{"formula": "ZnMgO2", "sg": "#166", "case": "Cl replacing O (Cl_O), optimal growth conditions for forming the defect", "xc": "r2SCAN with HSE06 band edges", "energy of formation for net charge +1 with the electron chemical potential at the VBM [eV]": -0.35, "energy of formation for net charge 0 with the electron chemical potential at the VBM [eV]": 4.10}